formula, symmetry, method, max. phonon freq. (r2SCAN) [cm^-1], "wavenumber of the largest imaginary mode at the r²SCAN level (written as negative, 0 if absent) [cm^-1]", r2SCAN+vdW frequency of the lowest optical mode at Γ (imaginary modes shown as negative) [cm^-1], isochoric heat capacity at 298 K from r2SCAN harmonic lattice dynamics [J/(mol K)], centroid of the Ba-projected phonon DOS calculated with r2SCAN [cm^-1], single-axis r.m.s. atomic displacement √⟨u²⟩ of Ba at T = 298 K (r2SCAN with van der Waals correction) [Å]
Ba-Mg-Bi compound BaMg₂Bi₂, P3̄m1, "r2SCAN+rVV10, harmonic", 254, 0, 54, 120.0, 79, 0.110